Calculated properties

Rb3K2AtO6 (C2/m) was studied in r²SCAN, where its CBM effective mass equals 0.76 mₑ. Within AM05+U, Sc2MnNbO7 (Cm) (remark: doubtful) is found to have a CBM effective mass of 5.61 mₑ. Within r2SCAN+U+rVV10, MnSO3·3H2O (P21/c) is found to have a CBM effective mass of 7.00 mₑ. Within r2SCAN+rVV10, K2GaSb2 (Pnma) is found to have a CBM effective mass of 0.91 mₑ. TmAgTe2 (P-3m1) was studied in r2SCAN+rVV10, where its CBM effective mass equals 0.52 mₑ. Within r²SCAN, SrSc2O4 (C2/c) is found to have a CBM effective mass of 3.50 mₑ. Within PBEsol, Li2PbSSe2 (Cmc21) is found to have a CBM effective mass of 0.64 mₑ. magnesite (MgCO3) was studied in r²SCAN, where its CBM effective mass equals 1.30 mₑ. Y2MgRhO6 (P21/c) was studied in r²SCAN, where its CBM effective mass equals 13.00 mₑ. LiAgPuCl6 (P-31c) was studied in r2SCAN+rVV10, where its CBM effective mass equals 29.00 mₑ. RbAgMgS2 (Cmme) was studied in r2SCAN+rVV10, where its CBM effective mass equals 0.50 mₑ. CsMgAgS2 (Cmme) was studied in TASK (remark: doubtful), where its CBM effective mass equals 0.52 mₑ. C8H13F2N3O3S (P21) was studied in r2SCAN+rVV10, where its CBM effective mass equals 6.20 mₑ. SrCuAs (P63/mmc) was studied in r²SCAN, where its CBM effective mass equals 0.70 mₑ. SrTeS3 (Pna21) was studied in r2SCAN+rVV10, where its CBM effective mass equals 0.67 mₑ. Within r2SCAN+rVV10, CsLiSnBr6 (P312) is found to have a CBM effective mass of 1.30 mₑ. C14H14PtO16 (P-1) was studied in HSE06, where its CBM effective mass equals 1.76 mₑ. Within HSE06, Cu2CaGeTe4 (I-42m) is found to have a CBM effective mass of 0.49 mₑ. Within r2SCAN+rVV10, ZrBr2 (P-1) is found to have a CBM effective mass of 5.00 mₑ. Cs3Bi3Te2SSe3 (Cm) was studied in optB88-vdW, where its CBM effective mass equals 0.18 mₑ. ZnCo2Cl6 (C2/c) was studied in r2SCAN+U+rVV10, where its CBM effective mass equals 43.00 mₑ. ZnB2SiO6 (R-3) was studied in GAM, where its CBM effective mass equals 0.60 mₑ. KAuC2N2 (R-3m) was studied in r²SCAN (remark: doubtful: it relaxed to a cell whose proportions differ from the given one's by over 8%), where its CBM effective mass equals 0.67 mₑ. Li2TeI6 (R-3) was studied in r2SCAN+rVV10, where its CBM effective mass equals 2.70 mₑ.